crystal, symmetry, functional, saturation magnetisation μ_0M_s [T], spin polarisation P(EF) [%]
tetragonal NiRh3Ir12 intermetallic, "P4/mmm, #123", r2SCAN, 0.11, 2